Compound	Symmetry	System	Functional	Remark	Result
Mg8Hg4Zn3BeS16	#119	(116) surface	r²SCAN	-	surface energy σ 0.65 J/m2
La2MgO2	I4/mmm	-	HSE	-	computed E_g 0.00 eV
Li2HfO3	C2/c	-	r²SCAN	-	cohesive energy per atom with spin-orbit coupling (SOC) 5.96 eV/atom
Ca10Si3O12(SO4)3F2	#174	-	r²SCAN	has imaginary modes	static relative permittivity 10.2
La5Cu19P12	#189	-	r²SCAN	-	theoretical density 6.79 g cm⁻³
C5H5BrN2	#14	-	r2SCAN+rVV10	-	⟨q_Bader⟩(C) 0.31 e; ⟨q_Bader⟩(H) 0.23 e; ⟨q_Bader⟩(N) -1.31 e; ⟨q_Bader⟩(Br) -0.10 e
SnMoS4	R3m	-	r2SCAN+D3(BJ)	-	lowest zone-center optical phonon frequency (negative if imaginary) 11.48 cm⁻¹
CaH2P2O7	C2/c	S on O's site, site 4e at 0 0.53 0.25	r2SCAN with HSE06 band edges	further charges may be stable	number of unpaired electrons in the +2 charge state 0.00; number of unpaired electrons in the +1 charge state 1; number of unpaired electrons in the 0 charge state 0.00